{"formula": "Ag", "sg": "Im-3m", "xc": "DFT (r2SCAN)", "cell volume [Å³]": 34.89, "number of atoms in the cell": 2, "volume per atom [Å³]": 17.44}
{"formula": "Na3H2F", "sg": "C2/c", "xc": "DFT (r2SCAN)", "cell volume [Å³]": 314.6, "number of atoms in the cell": 24}
{"formula": "YRhGe3", "sg": "I4mm", "xc": "DFT-PBEsol", "volume of the unit cell [Å³]": 185.5, "number of formula units Z": 2}
{"formula": "NiNbP2", "sg": "P63/mmc", "xc": "DFT-PBEsol", "unit cell volume (8 atoms) [Å³]": 109.7, "volume per atom [Å³]": 13.71}
{"formula": "Ta3VS10 (tantalum vanadium sulfide)", "sg": "Pm, #6", "xc": "PET-MAD-S 1.6 (machine-learned potential)", "remark": "doubtful: it relaxed to a cell whose proportions differ from the given one's by over 8%", "unit-cell volume (Z = 1) [Å³]": 394.4}
{"formula": "SnGe3I8", "sg": "R-3m, #166", "xc": "r²SCAN+rVV10", "volume of the unit cell (hexagonal axes, 36 atoms) [Å³]": 1336}
{"formula": "Ru3Ge2 (ruthenium germanide)", "sg": "P-3m1, #164", "xc": "optB88-vdW", "unit-cell volume [Å³]": 77.84, "number of formula units Z": 1, "volume per atom [Å³]": 15.57}
{"formula": "Pt6Cu2Zn", "sg": "Fmmm", "xc": "HSE12s", "unit cell volume (Z = 4) [Å³]": 512.5}
{"formula": "Na2BaNpCl8 (sodium barium neptunium chloride)", "sg": "P2/m, #10", "xc": "r²SCAN+U", "conventional cell volume (Z = 1) [Å³]": 373.3}
{"formula": "TlFe2Se2 (thallium iron selenide)", "sg": "Cmcm, #63", "xc": "DFT (r2SCAN)", "unit cell volume (Z = 4) [Å³]": 436.2}
{"formula": "In4As2S3", "sg": "Cc, #9", "xc": "r²SCAN+rVV10", "conventional cell volume [Å³]": 992.5, "number of formula units Z": 4, "volume per atom [Å³]": 27.57}
{"formula": "NiAs-type IrSn", "sg": "P63/mmc, #194", "xc": "DFT (r2SCAN)", "volume of the conventional unit cell (4 atoms) [Å³]": 77.63}
{"formula": "KRb3Sr4Bi4 intermetallic", "sg": "I4mm, #107", "xc": "SevenNet-0+D3(BJ) (machine-learned potential)", "remark": "doubtful: it relaxed to a cell whose proportions differ from the given one's by over 8%", "volume of the unit cell [Å³]": 1088, "number of formula units Z": 2}
{"formula": "LiAgZnSiSe3Te", "sg": "P1", "xc": "HISS+SOC", "cell volume [Å³]": 196.4, "number of formula units Z": 1}
{"formula": "Y2Pd4SnSi3 (yttrium palladium tin silicide)", "sg": "Amm2, #38", "xc": "hybrid DFT (HSE06)", "volume of the unit cell [Å³]": 363.3, "number of atoms in the cell": 20, "volume per atom [Å³]": 18.17}
{"formula": "2H-CuInO2", "sg": "P63/mmc", "xc": "DFT-PBE", "unit cell volume [Å³]": 114.2, "number of formula units Z": 2, "volume per atom [Å³]": 14.27}
{"formula": "Sr3PbSe4 (strontium lead selenide)", "sg": "Pmmm, #47", "xc": "DFT-PBEsol", "volume of the conventional unit cell [Å³]": 236.0, "number of formula units Z": 1, "volume per atom [Å³]": 29.49}
{"formula": "KIn3I4 (potassium indium iodide)", "sg": "Cmmm, #65", "xc": "SevenNet-0 (machine-learned potential)", "volume of the conventional unit cell [Å³]": 745.3, "number of formula units Z": 2, "volume per atom [Å³]": 46.58}
{"formula": "Zr3Pt2Si4", "sg": "C2/m", "xc": "DFT-PBEsol", "unit cell volume [Å³]": 296.1, "number of atoms in the cell": 18}
{"formula": "RbK4Cl5 (rubidium potassium chloride)", "sg": "Pmmm, #47", "xc": "r²SCAN+rVV10", "unit-cell volume [Å³]": 995.7, "number of atoms in the cell": 30}
{"formula": "SnAu2InSb2", "sg": "P-4m2", "xc": "DFT-PBEsol", "unit-cell volume (Z = 1) [Å³]": 150.4}
{"formula": "WNbMoAl intermetallic", "sg": "P4mm, #99", "xc": "optB88-vdW", "cell volume (4 atoms) [Å³]": 65.78, "volume per atom [Å³]": 16.44}
{"formula": "Cs4CdHgBr2", "sg": "Amm2", "xc": "DFT (r2SCAN)", "volume of the unit cell [Å³]": 828.5, "number of formula units Z": 2}
{"formula": "Ag3Au3Ge10P12", "sg": "R3m, #160", "xc": "r²SCAN+rVV10", "unit cell volume (hexagonal axes, Z = 3) [Å³]": 1666}